Simulation summary

FeMnPtPd₂Ni₃ (#6) by HSE06 hybrid DFT (remark: doubtful: the cell isn't fully relaxed; another spin order may be lower) -> net magnetic moment 11.16 μB/formula unit